Simulation summary

Compound; Space group; Theory; Energy above the convex hull [meV per atom]; Atomisation energy per atom [eV/atom]; Density [g/cm^3]
F10SrZr2; C2/c; DFT-r2SCAN; 26; 5.78; 3.97